Ru2HfSi (Cmcm, No. 63)
functional: DFT-r2SCAN
electronic DOS at the Fermi energy: 0.57 per eV per atom

Fe2AgAl3 (P4/mmm, No. 123)
functional: optPBE-vdW
magnetic moment per atom: 0.11 μB/atom